Calculated properties

Q: What does r2SCAN meta-GGA give for the (100) surface of Au3In5Sn [Imm2] (9.2 Å film)?
A: The mean distance to the closest neighbouring atom is 2.819 angstrom, the geometric slab thickness excluding atomic radii is 7.346 angstrom and the separation of the closest pair of atoms is 2.760 angstrom.

Task: estimate the HSE06 hybrid DFT result for FePd3 [I4/mmm].
Answer: N(E) within ~0.2 eV of EF 0.333 states/eV per atom, spin polarisation in the vicinity of the Fermi level -27.47 % and maximum local spin moment 3.771 μ_B
Measurements on FePd3 (Cu3Au type, Pm-3m) find an ordered moment of 2.86 μB (for Fe).

Q: What does r2SCAN meta-GGA give for La6Mg5Sn [Cmmm]?
A: The density of states at the Fermi level is 1.01 per eV per atom.

Task: estimate the r2SCAN meta-GGA result for ScPd6Pb [P4/mmm].
Answer: unscreened plasma energy of the conduction electrons 3.84 eV, minimum unscreened plasma energy over polarizations 3.77 eV, αs (opaque sample) 42 %, fraction of daylight transmitted by a 10-nm-thick film 15 %, spectral width of the indefinite-permittivity range 0.00 eV and interband ε2 averaged over 800–2500 nm 28

Task: estimate the r2SCAN meta-GGA result for Pd10CdIn [C2/m].
Answer: cell volume per atom 15.6 Å3/atom

Task: estimate the r2SCAN+rVV10 result for a Pnma gadolinium orthogallate (100)/Pnma yttrium scandate (100) stack.
Answer: work of separation 3.31 J/m², d_min (film–substrate) 1.98 angstrom and interfacial dipole 0.64 eV

Task: estimate the rMS-RPBEl result for Nb5WC3 [P3m1].
Answer: formation energy -0.47 eV/atom

Q: What does r2SCAN+rVV10 give for a-Si0.831C0.169:H (29 at.% H, 2.250 g/cm3) (remark: a learned potential made the glass; the alloy has partly unmixed; this method failed its lab check; its conductivities tend to be low)?
A: The κAF(600 K) is 0.661 W/mK.